DFT results

rigid-ion Morse (force field) gives monoclinic titanium orthosilicate (space group P2) a cell volume V of 279.8 Å³ and a number of formula units Z of 3.
HISS gives orthorhombic CHf$_{2}$N$_{2}$Nb$_{2}$ (space group Imm2) a cell volume V (Z = 2) of 177.0 Å³.
HISS+SOC gives cubic Mo$_{2}$TaTi (space group F$\bar{4}$3m) a cell volume V of 256.6 Å³ and a number of atoms in the cell of 16.
r²SCAN predicts that tetragonal AgAl$_{2}$Co (space group P4/mmm) has a cell volume V (Z = 1) of 55.12 Å³.
PET-MAD-S 1.6 (machine-learned potential) gives NbWV2Ge2 (space group P4mm) a cell volume V (Z = 1) of 88.74 Å³.
PBE gives tetragonal As$_{2}$MgRh$_{4}$Sb (space group P4/mmm) a cell volume V (Z = 1) of 142.3 Å³.
r²SCAN+rVV10 gives monoclinic AgPd$_{2}$Te$_{4}$ (space group P2/m) a cell volume V of 172.0 Å³ and a number of formula units Z of 1.
PET-OMat-S+D3(BJ) (machine-learned potential) predicts that trigonal HfS$_{4}$Sn (space group P3m1) has a cell volume V (6 atoms) of 133.4 Å³ and a volume per atom of 22.24 Å³.
PBEsol gives tetragonal N$_{4}$WZn$_{3}$ (space group I$\bar{4}$2m) a cell volume V of 192.0 Å³, a number of formula units Z of 2 and a volume per atom of 12.00 Å³.
PBEsol gives cubic tungsten trioxide (space group Pm$\bar{3}$m) a cell volume V (Z = 1) of 55.23 Å³.
MS-B86bl gives tetragonal NaO$_{8}$SbW$_{2}$ (space group I$\bar{4}$) a cell volume V (24 atoms) of 319.5 Å³.
LDA predicts that W2MoVS8 (space group Pmm2) has a cell volume V (Z = 1) of 199.4 Å³ and a volume per atom of 16.61 Å³.
r²SCAN predicts that trigonal As$_{5}$Ga$_{4}$In$_{2}$P (space group P3m1) has a cell volume V (Z = 1) of 290.2 Å³ and a volume per atom of 24.19 Å³.
r²SCAN gives MgCd4S5 (space group I-4) a cell volume V of 496.0 Å³ and a number of formula units Z of 2.
MACE-MPA-0 (machine-learned potential) predicts that WSiC2 (space group P63mc) has a cell volume V of 93.28 Å³ and a number of atoms in the cell of 8.
PBEsol predicts that B2 AgSc (space group Pm$\bar{3}$m) has a cell volume V (2 atoms) of 38.70 Å³.
MACE-MPA-0 (machine-learned potential) gives Ni3Ga (space group Pm-3m) a cell volume V (Z = 1) of 45.91 Å³ and a volume per atom of 11.48 Å³.
PBEsol gives tetragonal Hf$_{2}$Nb$_{2}$Rh (space group I4/mmm) a cell volume V (Z = 2) of 178.2 Å³.
r²SCAN+D4 gives monoclinic Br$_{2}$HLuO (space group P2$_{1}$/m) a cell volume V (10 atoms) of 195.1 Å³.
r²SCANh gives orthorhombic Li$_{5}$Lu$_{5}$Mg$_{2}$O$_{12}$ (space group Pmma) a cell volume V (48 atoms) of 546.7 Å³.
PBE+D3 gives α-nickel(II) sulfide (remark: D3 may have made this false) a cell volume V of 51.76 Å³, a number of formula units Z of 2 and a volume per atom of 12.94 Å³.
PBEsol predicts that cubic Al$_{7}$Mo (space group Pm$\bar{3}$) has a cell volume V (8 atoms) of 126.4 Å³ and a volume per atom of 15.80 Å³.
HSEsol predicts that NaCl-type strontium telluride has a cell volume V of 290.7 Å³ and a number of atoms in the cell of 8.
r²SCAN+D4 gives NbI3Br (space group P-1) a cell volume V of 357.6 Å³ and a number of atoms in the cell of 10.
r²SCAN predicts that tetragonal Ga$_{2}$Ti (space group I4$_{1}$/amd) has a cell volume V of 369.4 Å³, a number of formula units Z of 8 and a volume per atom of 15.39 Å³.
r²SCAN predicts that cubic CaHgNaSb (space group F$\bar{4}$3m) has a cell volume V (16 atoms) of 433.7 Å³ and a volume per atom of 27.11 Å³.
PBE predicts that trigonal C$_{6}$Cr$_{2}$NbTa$_{3}$ (space group P3) has a cell volume V of 135.4 Å³ and a number of formula units Z of 1.
HSEsol gives orthorhombic Cu$_{7}$GaK$_{40}$O$_{16}$Se$_{8}$ (space group Imm2) a cell volume V of 3817 Å³, a number of formula units Z of 2 and a volume per atom of 26.51 Å³.
revTPSS gives hexagonal yttrium dialuminide (space group P6$_{3}$/mmc) a cell volume V (Z = 4) of 240.1 Å³ and a volume per atom of 20.01 Å³.
rev-vdW-DF2 gives rhombohedral ordered Sn$_{2.5}$Si$_{0.5}$C$_{2}$ (space group R3m) a cell volume V (hexagonal axes, 30 atoms) of 518.8 Å³.
PBEsol gives TaNbCo4 (space group F-43m) a cell volume V (24 atoms) of 294.5 Å³.
rVV10 predicts that UPt4Ag (space group F-43m) has a cell volume V of 441.3 Å³, a number of formula units Z of 4 and a volume per atom of 18.39 Å³.